Simulation summary

Formula, Symmetry, System, Method, Remark, Result
CoBaO₂, P3₁21, -, r2SCAN+U, -, ΔH_f -2.09 eV atom⁻¹
La₂CaTe₄(101̄), P2/m, -, r2SCAN+rVV10, -, surface energy σ 0.48 J m-2
Na₂CdPO₄F, Pnma, -, DFT-r2SCAN, -, conduction-band effective mass 0.49 m0
Fm-3m Pt(111) on P63mc InN(0001)A, -, -, r2SCAN+rVV10, -, shortest nearest-neighbour distance across the interface 1.96 Å; interface dipole potential 0.748 eV
amorphous Si38Al5Te57 oxide, -, -, r2SCAN with HSE06's shift, a learned potential made the glass, calculated Tauc band gap 3.796 eV; real part of the refractive index at 633 nm 1.902
delafossite GaAgO₂, R3̄m, "Ti at the Ag position (Ti_{Ag}), substituted fraction x = 1/7", DFT-PBEsol, "doubtful: the moment doesn't fit the electron count, so bands are partly filled on this k-mesh", net magnetic moment of the simulation cell (spin only) 2.251 Bohr magnetons; maximum site-projected spin moment 1.251 Bohr magnetons
amorphous tantalum zinc titanium germanium oxide (Ta₀.₅₂Zn₀.₁₉Ti₀.₁₇Ge₀.₁₂O₂.₀₇), -, -, r2SCAN+rVV10, a learned potential made the glass; this method failed its lab check; its conductivities tend to be low, κ_AF(600 K) 0.872 W/mK
NaBC, P-6m2, -, DFT-r2SCAN, -, energy above the convex hull 27 meV atom⁻¹; cohesive energy (E_coh) 5.07 eV atom⁻¹; mass per unit volume 2.68 g/cm^3
Sn₂PtNiLa, P4/nmm, -, DFT-r2SCAN, -, C_abs/V of a small sphere in water (400–700 nm) 20 μm²/μm³; C_abs/V of a small sphere in water (700–1350 nm) 7.1 μm²/μm³
PtMn₂Se₆, C2/m, -, r2SCAN + SOC, -, orbital magnetic moment of manganese with spins along the b axis 0.021 Bohr magnetons
Al₅GaRu₆, Immm, -, DFT-r2SCAN, -, plasma frequency 6.73 eV; √⟨v_F²⟩ 5.41 ×10⁵ m/s; interconnect figure of merit ρλ 6.57 ×10⁻¹⁶ Ω m²; lowest plasma frequency ω_p 6.51 eV; largest principal plasma frequency 7.02 eV; ρλ product along the best axis 6.24 ×10⁻¹⁶ Ω m²
Ca2FeO3Cl, P4/nmm, "(102) surface, ending in O over Fe, Ca, O and O", r2SCAN+U, -, calculated forbidden gap width at the crystal surface 2.00 eV
GeRuSe, Pmn21, -, DFT-r2SCAN, -, ΔH_f -0.37 eV atom⁻¹
PdZnBi₂O₆, R3, -, DFT-r2SCAN, -, volume 12.7 Å³/atom
ordered Nb₀.₅Ta₀.₅, Cmmm, -, DFT-r2SCAN, -, DOS within ~0.2 eV of E_F 1.359 states/eV per atom; Fermi velocity averaged over the Fermi surface 5.507 10⁵ m/s
CdMnSe₂, R3̄m, -, RPA@PBEsol, doubtful: it includes the strain energy of another functional's geometry, ΔH_f -0.33 eV atom⁻¹
Zr4FePt, P4/mcc, -, DFT-r2SCAN, -, ⟨μ_spin(Fe)⟩ including induced moments 1.59 Bohr magnetons
Ag3In(PO4)2, C2/m, electrons, HSE06 + SOC, -, Seebeck coefficient at 900 K and a carrier concentration of 1e+18 cm⁻³ -531 μV/K; Seebeck coefficient at 900 K and a carrier concentration of 1e+19 cm⁻³ -334 μV/K; Seebeck coefficient at 900 K and a carrier concentration of 1e+20 cm⁻³ -153 μV/K
NaLa2OsO6, P21/c, -, DFT-r2SCAN, -, centroid of the Na-projected phonon DOS 254 1/cm; centroid of the La-projected phonon DOS 126 1/cm; centroid of the Os-projected phonon DOS 189 1/cm; centroid of the O-projected phonon DOS 399 1/cm
Al₂EuAs₂O₇, R32, -, DFT-r2SCAN, -, absolute value of eQV_zz/h at the aluminum nucleus 5.49 MHz; highest-frequency Al NQR line 1.65 MHz; V_zz(As) -26.0 ×10²¹ V/m²; As quadrupolar asymmetry parameter η_Q 0.00; absolute value of eQV_zz/h at the arsenic nucleus 196 MHz; highest-frequency As NQR line 97.9 MHz
BiInBa(112̄0), P3m1, -, DFT-r2SCAN, -, r2SCAN energy change on adsorption of CO₂ without dissociation -0.78 eV
Al₃Pd₂Ti₃, Immm, -, DFT-r2SCAN, -, shear modulus of elasticity 59.4 GPa; Young's modulus of elasticity 155 GPa; Poisson's ratio σ 0.30; mass per unit volume 5.83 g/cm^3; incompressibility K 131 GPa; universal elastic anisotropy (A_U) 1.8
Zr5Si4, P41212, (101) surface, DFT-r2SCAN, -, surface energy σ 1.89 J m-2
Zr₃Ca₂O₈, C2/m, O self-interstitial (Oᵢ), DFT-HSE06, further charges may be stable, (2+/+) CTL above the VBM 1.14 eV; (2+/+) CTL below the CBM 4.25 eV; (+/0) CTL above the VBM 1.17 eV; (+/0) CTL below the CBM 4.22 eV; (0/2-) CTL above the VBM 3.06 eV; (0/2-) CTL below the CBM 2.34 eV